We ran DFT-r2SCAN on Ba2NiSi3 in #69 and found that its wavelength of the reflectance dip is 580 nm and its minimum reflectance of the dip is 31 %.